Computed values

[r²SCAN + spin-orbit coupling] NiSiTe (Pca21), holes (remark: The undoped crystal's own electrons and holes change the coefficient by 10 μV/K or more up to 10²¹ per cm³ at 300 K, up to 10²¹ at 600 K and up to 10²¹ at 900 K, and the second set's often at heavier doping and lower temperature too. Those values hang on the overlap, and on giving electrons and holes the same relaxation time. r2SCAN can close a real gap. HSE06 gives these bands no gap): maximum S²σ/τ at 300 K = 21 ×10¹⁰ W/(m K² s), maximum S²σ/τ at 600 K = 50 ×10¹⁰ W/(m K² s), maximum S²σ/τ at 900 K = 60 ×10¹⁰ W/(m K² s)
[r²SCAN + spin-orbit coupling] ZnSiAsP (#24), hole carriers: maximum PF/τ at 300 K with a Seebeck coefficient of at least 100 μV/K in magnitude = 11 ×10¹⁰ W/(m K² s)
[r²SCAN + spin-orbit coupling] WTe2 (#160), hole carriers (remark: The undoped crystal's own electrons and holes change the coefficient by 10 μV/K or more up to 10¹⁹ per cm³ at 900 K, and the second set's often at heavier doping and lower temperature too. Those values hang on the gap, and on giving electrons and holes the same relaxation time. r2SCAN usually makes a gap too narrow. HSE06 gives these bands a gap of 0.96 eV): maximum S²σ/τ at 300 K = 7.5 ×10¹⁰ W/(m K² s), maximum S²σ/τ at 600 K = 16 ×10¹⁰ W/(m K² s), maximum S²σ/τ at 900 K = 27 ×10¹⁰ W/(m K² s)
[r²SCAN + spin-orbit coupling] LaAlO3 (I4/mcm), holes: maximum S²σ/τ at 300 K = 39 ×10¹⁰ W/(m K² s), maximum S²σ/τ at 600 K = 73 ×10¹⁰ W/(m K² s), maximum S²σ/τ at 900 K = 88 ×10¹⁰ W/(m K² s)
[r²SCAN + spin-orbit coupling] Ga2Te5 (#36), hole carriers (remark: The undoped crystal's own electrons and holes change the coefficient by 10 μV/K or more up to 10¹⁹ per cm³ at 900 K, and the second set's often at heavier doping and lower temperature too. Those values hang on the gap, and on giving electrons and holes the same relaxation time. r2SCAN usually makes a gap too narrow): maximum S²σ/τ at 300 K = 22 ×10¹⁰ W/(m K² s), maximum S²σ/τ at 600 K = 36 ×10¹⁰ W/(m K² s), maximum S²σ/τ at 900 K = 44 ×10¹⁰ W/(m K² s)
[r²SCAN + spin-orbit coupling] ordered ZnSn0.5Ge0.5As2 (#82), n-type carriers (remark: The undoped crystal's own electrons and holes change the coefficient by 10 μV/K or more up to 10¹⁸ per cm³ at 900 K, and the second set's often at heavier doping and lower temperature too. Those values hang on the gap, and on giving electrons and holes the same relaxation time. r2SCAN usually makes a gap too narrow. HSE06 gives these bands a gap of 0.82 eV): maximum S²σ/τ at 300 K = 5.6 ×10¹⁰ W/(m K² s), maximum S²σ/τ at 600 K = 21 ×10¹⁰ W/(m K² s), maximum S²σ/τ at 900 K = 43 ×10¹⁰ W/(m K² s)
[r²SCAN + spin-orbit coupling] Sr2Si5N8 (Pmn21), electrons: maximum S²σ/τ at 300 K = 14 ×10¹⁰ W/(m K² s), maximum S²σ/τ at 600 K = 31 ×10¹⁰ W/(m K² s), maximum S²σ/τ at 900 K = 40 ×10¹⁰ W/(m K² s)
[r²SCAN + spin-orbit coupling] CaScO(BO3) (#62), n-type carriers: maximum S²σ/τ at 300 K = 6.5 ×10¹⁰ W/(m K² s), maximum S²σ/τ at 600 K = 8.1 ×10¹⁰ W/(m K² s), maximum S²σ/τ at 900 K = 8.7 ×10¹⁰ W/(m K² s)
[HSE06 + spin-orbit coupling] La3SiN4F (#62), n-type carriers: maximum PF/τ at 300 K with a Seebeck coefficient of at least 100 μV/K in magnitude = 4.4 ×10¹⁰ W/(m K² s)
[HSE06 + spin-orbit coupling] Ba2Ca2P2S (#139), n-type carriers: maximum S²σ/τ at 300 K = 3.3 ×10¹⁰ W/(m K² s), maximum S²σ/τ at 600 K = 9.0 ×10¹⁰ W/(m K² s), maximum S²σ/τ at 900 K = 15 ×10¹⁰ W/(m K² s)
[HSE06 + spin-orbit coupling] ordered Hg0.2Cd0.8Se (#160), hole carriers: maximum PF/τ at 300 K with a Seebeck coefficient of at least 100 μV/K in magnitude = 2.8 ×10¹⁰ W/(m K² s), maximum PF/τ at 600 K with a Seebeck coefficient of at least 100 μV/K in magnitude = 9.0 ×10¹⁰ W/(m K² s)
[r²SCAN + spin-orbit coupling] Sb2Se2S (R3m), electrons (remark: The undoped crystal's own electrons and holes change the coefficient by 10 μV/K or more up to 10¹⁸ per cm³ at 600 K and up to 10¹⁹ at 900 K, and the second set's often at heavier doping and lower temperature too. Those values hang on the gap, and on giving electrons and holes the same relaxation time. r2SCAN usually makes a gap too narrow. HSE06 gives these bands a gap of 0.55 eV): maximum S²σ/τ at 300 K = 10 ×10¹⁰ W/(m K² s), maximum S²σ/τ at 600 K = 33 ×10¹⁰ W/(m K² s), maximum S²σ/τ at 900 K = 59 ×10¹⁰ W/(m K² s)